Simulation summary

r2SCAN meta-GGA predicts that NbRh2Al (P4/mmm) has a formation energy of -0.84 eV/atom.

DFT (PBEsol) gives Nb2IrCu (P4/mmm) a formation energy of -0.19 eV/atom.